Calculated properties

When cubic Rh-Pt-Be compound RhPtBe2 (Fm-3m) is calculated with r²SCAN, the total magnetic moment is 0.00 μB/formula unit.
When rhombohedral CrBr3 is calculated with rev-vdW-DF2, the total magnetic moment is 3.0 μB/formula unit.
When monoclinic MnScTiO5 (manganese scandium titanium oxide) (P2_1) is calculated with r2SCAN+U, the total magnetic moment is 0.00 μB/formula unit.
We ran r²SCAN on tetragonal V-Co-Ir compound VCoIr2 (P4/mmm) and found that its total magnetic moment is 0.00 μB/formula unit.
When BaTaO3 (Pm-3m) is calculated with r²SCAN, the total magnetic moment is 0.00 μB/formula unit.
We ran r²SCAN on tetragonal MgTiN2 (magnesium titanium nitride) (I-42d) and found that its total magnetic moment is 0.00 μB/formula unit.
We ran r2SCAN+rVV10 on trigonal LiYTe2 (lithium yttrium telluride) (P-3m1) and found that its total magnetic moment is 0.00 μB/formula unit.
We ran r2SCAN+rVV10 on tetragonal La-Mg-Mn-Bi compound La4Mg3MnBi4 (P-42m) (remark: the magnetic order is undecided) and found that its total magnetic moment is 2.79 μB/formula unit.
We ran r²SCAN on rhombohedral V-Co compound V5Co8 (R-3m) (remark: doubtful) and found that its total magnetic moment is 9.75 μB/formula unit.
We ran r2SCAN+rVV10 on tetragonal CsSnTe2 (cesium tin telluride) (P4/nmm) and found that its total magnetic moment is 0.00 μB/formula unit.
When orthorhombic Bi2 S2 Se1 (Pnma) is calculated with vdW-DF-cx, the total magnetic moment is 0.00 μB/formula unit.
When Ca4Co3C5 (P-1) is calculated with r²SCAN, the total magnetic moment is 0.00 μB/formula unit.
We ran GGA-PBE on perovskite EuMnO3 and found that its total magnetic moment is 3.0 μB/formula unit.
We ran GGA-PBE on Cr6Ni16Si7 G phase and found that its total magnetic moment is 0.00 μB/formula unit.
When monoclinic Cd1 Cu2 Ge1 O4 (C2/c) is calculated with r²SCAN, the total magnetic moment is 0.00 μB/formula unit.
We ran GGA-PBEsol on monoclinic Gd-Zn-Cu compound Gd2Zn2Cu (C2/m) (remark: another spin order may be lower) and found that its total magnetic moment is 14.67 μB/formula unit.
We ran r²SCAN on hexagonal WB4 (tungsten boride) (P6_3/mmc) and found that its total magnetic moment is 0.00 μB/formula unit.
We ran r²SCAN on tetragonal V2IrB2 (vanadium iridium boride) (P4/mbm) and found that its total magnetic moment is 0.64 μB/formula unit.
We ran r2SCANh on MgCdZn2S4 (Pc) and found that its total magnetic moment is 0.00 μB/formula unit.
When hexagonal C1 Ca1 La2 O6 (P-62m) is calculated with r²SCAN, the total magnetic moment is 0.00 μB/formula unit.
We ran r²SCAN on tetragonal S1 Sb4 Sc5 (I4/mmm) and found that its total magnetic moment is 0.00 μB/formula unit.
We ran r²SCAN on hexagonal In2TiF6 (indium titanium fluoride) (P6_3mc) and found that its total magnetic moment is 0.00 μB/formula unit.
We ran r²SCAN on hexagonal Ba-Pd-Sn compound Ba2PdSn3 (P6/mmm) and found that its total magnetic moment is 0.00 μB/formula unit.
When orthorhombic RbYbBr3 (rubidium ytterbium bromide) (Pnma) is calculated with r²SCAN, the total magnetic moment is 0.00 μB/formula unit.